X1 phase Y2SiO5 by r2SCAN → r.m.s. amplitude of vibration of oxygen parallel to the a axis at 298 K 0.084 Å, root-mean-square displacement of oxygen atoms along b at 298 K 0.082 Å, u_rms,∥c(O, 298 K) 0.085 Å